Computed values

Crystal & Space group & System & Method & Remark & Result \\
\hline
In2Zr6C & P4/mmm & - & DFT (r2SCAN) & - & partial DOS of Zr 4d states at EF per eV and Zr atom 0.97; partial DOS of In 5s states at EF per eV and In atom 0.011; partial DOS of In 5p states at EF per eV and In atom 0.16; partial DOS of C 2p states at EF per eV and C atom 0.13 \\
Ca3Sb2S4Te2 & R-3m & +0.75% equibiaxial strain in (0001) & r2SCAN+D3(BJ) & without LO-TO splitting & highest Γ-point phonon frequency 314 cm^-1 \\
Mn3K2S4 & P2/c & - & DFT (r2SCAN) & - & volume per atom 23.4 Å^3/atom \\
LaYPdAu & F-43m & - & DFT (r2SCAN) & - & ħω_p (intraband, unscreened) 5.12 eV; first (lowest) plasmon energy 10.42 eV; fraction of incident sunlight absorbed by an opaque specimen 42 %; VLT (10 nm film) 40 %; ⟨ε2^inter⟩ (800–2500 nm) 18 \\
LiFr2SbBr6 & Fm-3m & - & r2SCAN+rVV10 & - & splitting of the top two valence bands 0.67 eV \\
CoSeI & Pmmn & - & r2SCAN+rVV10 & - & average Bader volume per Co atom 10.8 Å³; average Bader volume per Se atom 21.8 Å³; average Bader volume per I atom 39.2 Å³ \\
Ti8Zn2CaO19 & P1 & - & DFT (r2SCAN) & - & formation energy from the elements -3.12 eV per atom \\
ordered AlTe0.5Se0.5 & P-6m2 & - & rVV10 & - & elastic stiffness coefficient c13 11.31 GPa; elastic stiffness coefficient c33 35.12 GPa; elastic stiffness coefficient c44 8.62 GPa; ν_VRH 0.261 \\
HgLaTlBr6 & P312 & 1 GPa & TM & - & volume per atom 34.8 Å^3/atom \\
SrAgGaSn2 & I-4m2 & - & DFT (r2SCAN) & - & R(450 nm) 56 %; R(550 nm) 58 %; R(633 nm) 55 %; R(650 nm) 55 % \\
InAlN2 & Pna21 & N on In's site & r2SCAN with HSE06 band edges & - & zero-phonon line (ZPL) for hole capture at q = +1 1.40 eV; relaxation energy E_rel (hole capture, initial charge +1) 0.59 eV; mean phonon energy ħω for hole capture at q = +1 63 meV; S (Huang–Rhys, lower bound) for h⁺ capture at q = +1 9.4; classical nonradiative hole-trapping barrier (defect charge +1 before capture) 0.28 eV; peak photon energy emitted if hole capture by the +1 charge state is radiative 0.81 eV \\
amorphous InGaZnO4 & - & vacancy on the Zn site, average over sites & hybrid DFT (HSE06) & this method failed its lab check; a learned potential made the glass & U_eff = E(q+1) + E(q−1) − 2E(q) at q = -1 -0.54 eV \\